Calculated properties

murdochite-type Ni₆MnO₈, face: (1 0 0), u: Ni 5 by r2SCAN+U with 5 eV on Ni -> overpotential of oxygen evolution 0.65 V, free energy of the step from OH to O 1.88 eV, free energy of adsorbed OH 1.82 eV
MgCdSn2O4 (space group Cmmm) by DFT (PBEsol) -> energy of formation -1.26 eV per atom
Sr₁₁Re₄O₂₄ (space group I4₁/a) by DFT (r2SCAN) -> energy above hull 0.0 meV/atom, cohesive energy 5.73 eV/atom, density 6.31 g/cm³, formation energy with spin-orbit coupling -2.697 eV/atom
TlFeP₃O₉ (space group P1) by r2SCAN+U -> electron density of states mass 6.9 m_e, effective density of conduction states at 300 K 4.6e+20 per cm³, distance to the next conduction band of its spin 0.07 eV, hole density of states mass 26 m_e, effective density of valence states at 300 K 3.2e+21 per cm³, distance to the next valence band of its spin 1.64 eV
TaRh₂Cu (space group Fm3̄m) by DFT (r2SCAN) -> elastic constant (C11) 273 GPa, elastic constant (C12) 237 GPa, elastic constant (C44) 130 GPa
Cs₄ZnO₃ (space group P2₁/c) by r2SCAN+rVV10 -> energy of formation -1.42 eV per atom
perovskite CuSeO3 (space group Pnma) by r2SCAN and HSE06 -> electronic permittivity 4.26, ionic permittivity 5.60, refractive index 2.06, birefringence 0.168, reflectance below the gap 0.120, electronic polarisability 7.32 Å³ per formula unit
FeHf₂ZrN₅ (space group Pbam) by DFT (r2SCAN) -> energy of formation -1.41 eV per atom
K₄TlBr₅ (space group I4/m) by r2SCAN+rVV10 -> volume 35.2 Å³ per atom
Cu₂AgAu₂Zn₂ (space group C2/m) by DFT (r2SCAN) -> states at Fermi level with spin-orbit coupling 0.24 per eV per atom
Ba₂Pt₅Si (space group I4mm) by DFT (r2SCAN) -> calculated band gap 0.00 eV
Y₃ScO₆ (space group R3̄), native Sc interstitial (Scᵢ) by r2SCAN with HSE06 band edges -> zero phonon line (hole capture at charge +2) 3.79 eV, relaxation energy (hole capture at charge +2) 0.98 eV, mean phonon energy (hole capture at charge +2) 66 meV, lower bound on the Huang Rhys factor (hole capture at charge +2) 14.9, classical barrier to nonradiative capture (hole capture at charge +2) 2.02 eV, emission peak if radiative (hole capture at charge +2) 2.81 eV